Calculated properties

r²SCAN gives ScWMo<sub>4</sub> in C2/m, no. 12 a d<sub>min</sub>(W–first shell) of 2.779 Å and a maximum first-shell W–neighbour separation r<sub>max</sub> of 2.783 Å.

r²SCAN+rVV10 gives a film of Fm-3m KF(100) on I-42d AgAlS<sub>2</sub>(101) a work of interfacial separation of 0.414 J/m², a shortest interatomic distance across the interface of 1.71 Å and an interface dipole potential of -1.36 eV.